Simulation summary

Formula	Space group	Theory	Result
MnFeZnN	R3m, no. 160	DFT-r2SCAN	quadrupole coupling size (N) 0.352 MHz; highest NQR line (N) 0.273 MHz
BaLaCuTe3	P21/m, no. 11	r2SCAN+rVV10	quadrupole coupling size (La) 8.56 MHz; highest NQR line (La) 1.81 MHz; field gradient Vzz (Cu) 1.14 ×10²¹ V/m²; field gradient's asymmetry (Cu) 0.25; quadrupole coupling size (Cu) 6.04 MHz; highest NQR line (Cu) 3.05 MHz
NaHg2O2Cl	P6222, no. 180	DFT-r2SCAN	quadrupole coupling size (O) 8.21 MHz; highest NQR line (O) 2.34 MHz; field gradient Vzz (Cl) -1.65 ×10²¹ V/m²; field gradient's asymmetry (Cl) 0.03; quadrupole coupling size (Cl) 3.25 MHz; highest NQR line (Cl) 1.63 MHz
TiTaAuC	R3m	DFT-r2SCAN	quadrupole coupling size (Ta) 955 MHz; highest NQR line (Ta) 205 MHz; field gradient's asymmetry (C) 0.00
LaMg6Cu2	P4/mmm, no. 123	DFT-r2SCAN	quadrupole coupling size (Cu) 10.2 MHz; highest NQR line (Cu) 5.12 MHz
InGa4Al	C2/m, no. 12	DFT-r2SCAN	quadrupole coupling size (Al) 1.04 MHz; highest NQR line (Al) 0.276 MHz
HfPd8Al2	Immm	DFT-r2SCAN	quadrupole coupling size (Al) 3.81 MHz; highest NQR line (Al) 1.06 MHz
SrCrCoP2	I-4m2, no. 119	DFT-r2SCAN	quadrupole coupling size (Cr) 9.48 MHz; highest NQR line (Cr) 4.74 MHz; field gradient Vzz (Co) -0.59 ×10²¹ V/m²; field gradient's asymmetry (Co) 0.00; quadrupole coupling size (Co) 5.96 MHz; highest NQR line (Co) 1.28 MHz
Sc3Pt3CuGe2	P-62m, no. 189	DFT-r2SCAN	quadrupole coupling size (Cu) 26.3 MHz; highest NQR line (Cu) 13.2 MHz; field gradient Vzz (Ge) -7.34 ×10²¹ V/m²; field gradient's asymmetry (Ge) 0.00; quadrupole coupling size (Ge) 34.8 MHz; highest NQR line (Ge) 5.80 MHz
Ba3InGe	Fmmm	DFT-r2SCAN	quadrupole coupling size (Ge) 56.8 MHz; highest NQR line (Ge) 9.46 MHz
KNaMnSi4O10	P-1, no. 2	r2SCAN+U	quadrupole coupling size (Na) 3.86 MHz; highest NQR line (Na) 2.19 MHz; field gradient Vzz (Mn) 5.84 ×10²¹ V/m²; field gradient's asymmetry (Mn) 0.73; quadrupole coupling size (Mn) 46.6 MHz; highest NQR line (Mn) 12.9 MHz
RaSrInSbO6	F-43m, no. 216	DFT-r2SCAN	quadrupole coupling size (O) 6.65 MHz; highest NQR line (O) 1.97 MHz
GdCuS2	P21/c	DFT-r2SCAN	quadrupole coupling size (Cu) 7.58 MHz; highest NQR line (Cu) 3.92 MHz
Mo2Sb2O11	R-3m, no. 166	r2SCAN+rVV10	quadrupole coupling size (Sb) 52.4 MHz; highest NQR line (Sb) 15.7 MHz
TiZn	Pmma, no. 51	DFT-r2SCAN	quadrupole coupling size (Zn) 6.04 MHz; highest NQR line (Zn) 1.72 MHz
TaBSe	R-3m	r2SCAN+rVV10	quadrupole coupling size (B) 0.456 MHz; highest NQR line (B) 0.228 MHz; field gradient Vzz (Se) -4.39 ×10²¹ V/m²; field gradient's asymmetry (Se) 0.00
CrS2	P-3m1	r2SCAN+rVV10	quadrupole coupling size (S) 2.18 MHz; highest NQR line (S) 1.09 MHz
La2MgAg4Zn3	P-4m2, no. 115	DFT-r2SCAN	quadrupole coupling size (Mg) 3.65 MHz; highest NQR line (Mg) 1.10 MHz
SrGaBi	Pnma, no. 62	r2SCAN+rVV10	quadrupole coupling size (Ga) 25.5 MHz; highest NQR line (Ga) 13.6 MHz; field gradient Vzz (Bi) 65.3 ×10²¹ V/m²; field gradient's asymmetry (Bi) 0.31; quadrupole coupling size (Bi) 666 MHz; highest NQR line (Bi) 110 MHz
Sc4BiS2	Cmcm	DFT-r2SCAN	quadrupole coupling size (S) 2.76 MHz; highest NQR line (S) 1.56 MHz
ThRu2SiC	Cmcm	DFT-r2SCAN	quadrupole coupling size (Ru) 58.6 MHz; highest NQR line (Ru) 16.7 MHz; field gradient Vzz (Si) 1.24 ×10²¹ V/m²; field gradient's asymmetry (Si) 0.14; field gradient Vzz (C) -2.67 ×10²¹ V/m²; field gradient's asymmetry (C) 0.23
KBe2InF8	C2/m, no. 12	DFT-r2SCAN	quadrupole coupling size (Be) 0.580 MHz; highest NQR line (Be) 0.291 MHz; field gradient Vzz (In) -2.73 ×10²¹ V/m²; field gradient's asymmetry (In) 0.72; quadrupole coupling size (In) 51.0 MHz; highest NQR line (In) 8.12 MHz
Sr2MgAl	P4/mmm	DFT-r2SCAN	quadrupole coupling size (Mg) 1.28 MHz; highest NQR line (Mg) 0.384 MHz; field gradient Vzz (Al) -0.94 ×10²¹ V/m²; field gradient's asymmetry (Al) 0.00; quadrupole coupling size (Al) 3.34 MHz; highest NQR line (Al) 1.00 MHz
KBe2AlF8	R-3m	DFT-r2SCAN	quadrupole coupling size (Be) 0.599 MHz; highest NQR line (Be) 0.300 MHz; field gradient Vzz (Al) -0.011 ×10²¹ V/m²; field gradient's asymmetry (Al) 0.00; quadrupole coupling size (Al) 0.037 MHz; highest NQR line (Al) 0.011 MHz
Sr2MnNbO6	C2/m	r2SCAN+U	quadrupole coupling size (Mn) 31.3 MHz; highest NQR line (Mn) 9.39 MHz; field gradient Vzz (Nb) -7.94 ×10²¹ V/m²; field gradient's asymmetry (Nb) 0.02; quadrupole coupling size (Nb) 61.5 MHz; highest NQR line (Nb) 10.2 MHz
Hf2Zr2Ni2In5	P2/m, no. 10	DFT-r2SCAN	quadrupole coupling size (Zr) 24.4 MHz; highest NQR line (Zr) 6.57 MHz; field gradient Vzz (Ni) -4.48 ×10²¹ V/m²; field gradient's asymmetry (Ni) 0.42; quadrupole coupling size (Ni) 17.5 MHz; highest NQR line (Ni) 9.02 MHz
Sr3CoTaO7	Fmm2, no. 42	r2SCAN+U	quadrupole coupling size (Ta) 983 MHz; highest NQR line (Ta) 209 MHz
ScHfPt	Pnma, no. 62	DFT-r2SCAN	quadrupole coupling size (Hf) 1089 MHz; highest NQR line (Hf) 232 MHz
LaCu2Sn2	C2/m, no. 12	DFT-r2SCAN	quadrupole coupling size (Cu) 5.08 MHz; highest NQR line (Cu) 2.78 MHz; field gradient Vzz (Sn) 17.3 ×10²¹ V/m²; field gradient's asymmetry (Sn) 0.66
NaNpGeO5	C2/c	r2SCAN+U	quadrupole coupling size (Ge) 15.2 MHz; highest NQR line (Ge) 2.52 MHz
LaScAg2	P4/mmm, no. 123	DFT-r2SCAN	quadrupole coupling size (Sc) 9.50 MHz; highest NQR line (Sc) 2.04 MHz; field gradient Vzz (Ag) -4.86 ×10²¹ V/m²; field gradient's asymmetry (Ag) 0.00
Nb2RuGa3	P63/mmc, no. 194	DFT-r2SCAN	quadrupole coupling size (Ru) 4.70 MHz; highest NQR line (Ru) 1.41 MHz; field gradient Vzz (Ga) -6.83 ×10²¹ V/m²; field gradient's asymmetry (Ga) 0.26; quadrupole coupling size (Ga) 28.3 MHz; highest NQR line (Ga) 14.3 MHz